First-principles data

r2SCAN meta-GGA gives Mn3GeO8 in C2/m a MFP below which phonons contribute 50% of κ_lat at 300 K (r²SCAN, BTE) of 91.6 nm and a four-phonon contribution to the total scattering rate of heat-carrying phonons at 300 K (BTE, r2SCAN) of 3.1 %.